Simulation summary

K3Sb(NO3)3F3 (Cmc21) / r2SCAN / electron mass (along a) 3.8 m_e / electron mass (along c) 13 m_e
tetragonal Cu2MgGeTe4 (I-42m, no. 121) / r²SCAN+rVV10 / electron mass (in the ab plane) 0.29 m_e / electron mass (along c) 0.44 m_e
Na6ICl5 (C2/m) / r²SCAN+rVV10 / electron mass (at 7° from the normal to the ab plane) 0.38 m_e / electron mass (across that direction) 0.39 m_e
monoclinic BaCrF5 (C2/c, no. 15) / r²SCAN+U / electron mass (along c) 0.72 m_e / electron mass (along b) 37 m_e